Calculated properties

formula	space group	system	method	frequency below which phonons contribute 50% of κ<sub>L</sub> [cm-1]	frequency below which phonons contribute 90% of κ<sub>L</sub> [cm-1]
L10 FePd	P4/mmm	at 300 K	r²SCAN	92	176
CdAs<sub>2</sub>O<sub>6</sub>	P-31m	T/K = 600	r²SCAN	100	393
La<sub>2</sub>SeSF<sub>2</sub>	P4mm	T/K = 300	r²SCAN	59	142
Ba2CaCr2O6	I4/mmm	at 300 K	r2SCAN+U	70	269
Y2ScAlO6	P21/c	at 300 K	r²SCAN	72	240
InNbO4	P2/c	at 300 K	r²SCAN	74	210
SrLa<sub>2</sub>Se<sub>4</sub>	Fd-3m	T/K = 600	r2SCAN+rVV10	29	106
Li6Sr3Ta2O11	Pmma	at 300 K	r²SCAN	55	156
YLF (LiYF<sub>4</sub>)	-	T/K = 600	r²SCAN	59	200
BaSrMgSb2	Cmc21	at 300 K	r2SCAN+rVV10	36	87
LiInSi<sub>2</sub>O<sub>6</sub>	C2/c	T/K = 600	r²SCAN	77	352
BeCN<sub>2</sub>	I-42d	T/K = 600	r²SCAN	130	322